Calculated properties

## Cs2RbTlO3 (cesium rubidium thallium oxide) (C2/m, no. 12)
hybrid DFT (HSE06) results
calculated bandgap: 3.0 eV